Calculated properties

[r²SCAN+U] BaCo3O4 in P2/m: cell volume V (8 atoms) = 98.64 Å³, volume per atom = 12.33 Å³
[SevenNet-l3i5 (machine-learned potential)] Ta2O5 in No. 65: volume of the unit cell (Z = 2) = 198.1 Å³, volume per atom = 14.15 Å³